{"formula": "cubic MgCd₃Se₄", "sg": "P4̄3m", "xc": "LDA", "cell volume V [Å³]": 213.1, "number of formula units Z": 1}
{"formula": "tetragonal NbW₂Al", "sg": "P4/mmm", "xc": "r²SCAN", "cell volume V [Å³]": 64.33, "number of formula units Z": 1}